We ran r2SCAN shifted to the HSE06 gap on CrBaLi3N3 in #148 and found that its theoretical onset above band gap is 0.02 eV, its onset of direct absorption at 10 per μm is 1.68 eV, its direct absorption at 589 nm is 49 per μm and its efficiency of an ideal solar cell 0.5 μm thick by direct absorption is 30.3 %.

We ran r2SCAN shifted to the HSE06 gap with spin–orbit coupling on Cu3BiSe3 in #148 and found that its theoretical onset above band gap is 0.05 eV, its onset of direct absorption at 10 per μm is 1.02 eV, its direct absorption at 589 nm is 49 per μm and its efficiency of an ideal solar cell 0.5 μm thick by direct absorption is 26.0 %.

We ran r2SCAN+rVV10 shifted to the HSE06 gap on SbCNS3F6 in #2 and found that its theoretical onset above band gap is 0.00 eV, its onset of direct absorption at 10 per μm is 1.60 eV, its direct absorption at 589 nm is 0.00 per μm and its efficiency of an ideal solar cell 0.5 μm thick by direct absorption is 15.7 %.

When Np2LiCs2S6 in #12 is calculated with r2SCAN+rVV10 shifted to the HSE06 gap, the theoretical onset above band gap is 0.00 eV, the direct absorption at 589 nm is 6.5 per μm and the efficiency of an ideal solar cell 0.5 μm thick by direct absorption is 28.8 %.

When ordered Ca3SbAs0.5P0.5 in #14 is calculated with r2SCAN+rVV10 shifted to the HSE06 gap, the theoretical onset above band gap is 0.30 eV, the onset of direct absorption at 10 per μm is 2.35 eV, the direct absorption at 589 nm is 2.1 per μm and the efficiency of an ideal solar cell 0.5 μm thick by direct absorption is 19.3 %.

We ran r2SCAN shifted to the HSE06 gap on Al2S3 in Fddd and found that its theoretical onset above band gap is 0.86 eV, its onset of direct absorption at 10 per μm is 4.23 eV, its direct absorption at 589 nm is 0.00 per μm and its efficiency of an ideal solar cell 0.5 μm thick by direct absorption is 2.1 %.

We ran r2SCAN+U shifted to the HSE06 gap on UGaTlBr6 in #163 and found that its theoretical onset above band gap is 0.41 eV, its onset of direct absorption at 10 per μm is 4.58 eV, its direct absorption at 589 nm is 0.00 per μm and its efficiency of an ideal solar cell 0.5 μm thick by direct absorption is 8.0 %.

When Ag4NiTeO6 in P-1 is calculated with r2SCAN+U shifted to the HSE06 gap, the theoretical onset above band gap is 0.87 eV, the onset of direct absorption at 10 per μm is 3.75 eV, the direct absorption at 589 nm is 0.55 per μm and the efficiency of an ideal solar cell 0.5 μm thick by direct absorption is 12.0 %.

When Cs3Sm3ZrS8 in R-3m is calculated with r2SCAN+rVV10 shifted to the HSE06 gap (remark: 4f levels left out), the theoretical onset above band gap is 0.46 eV, the onset of direct absorption at 10 per μm is 3.43 eV, the direct absorption at 589 nm is 0.00 per μm and the efficiency of an ideal solar cell 0.5 μm thick by direct absorption is 3.6 %.

When BiSrRaAt in #160 is calculated with r2SCAN+rVV10 shifted to the HSE06 gap, the theoretical onset above band gap is 0.08 eV, the onset of direct absorption at 10 per μm is 1.88 eV, the direct absorption at 589 nm is 15 per μm and the efficiency of an ideal solar cell 0.5 μm thick by direct absorption is 29.8 %.

We ran r2SCAN+U shifted to the HSE06 gap on alpha-CrPO4-type SrCo2FeP3O12 and found that its theoretical onset above band gap is 0.38 eV, its onset of direct absorption at 10 per μm is 3.55 eV, its direct absorption at 589 nm is 0.00 per μm and its efficiency of an ideal solar cell 0.5 μm thick by direct absorption is 4.5 %.

We ran r2SCAN+U shifted to the HSE06 gap on Mn7F18 in #2 and found that its theoretical onset above band gap is 0.15 eV, its onset of direct absorption at 10 per μm is 0.76 eV, its direct absorption at 589 nm is 12 per μm and its efficiency of an ideal solar cell 0.5 μm thick by direct absorption is 16.1 %.